Calculated properties

* KNaLiAu3P2 (R3m): SOGGA11-X onset of strong absorption (10 per μm) 2.382 eV, refractive index at 589 nm 3.575, refractive index at 193 nm 1.643, extinction coefficient at 193 nm 2.141
* KPbTiCl6 (Cc): r2SCAN+U+rVV10 shifted to the HSE06 gap onset of direct absorption at 1 per μm 2.82 eV, calculated onset above band gap 0.09 eV, onset of direct absorption at 10 per μm 4.60 eV, direct absorption at 589 nm 0.00 per μm, efficiency of an ideal solar cell 0.5 μm thick by direct absorption 2.7 %
* Ca2NiTeO6 (P21/c): r2SCAN+U and HSE06 highest polar longitudinal frequency 744 cm-1
* Ti3SiO8 (Cm), neutral titanium vacancy (4-fold site), 36-site supercell, all Δμ = 0 relative to the elemental phases: DFT (PBEsol) formation energy 14.9 eV